First-principles data

compound; symmetry; functional; short-wavelength limit of anomalous group-velocity dispersion in a waveguide [nm]
weberite-type Y3TaO7; C2221; MPB, on r2SCAN with the gap of HSE06; 573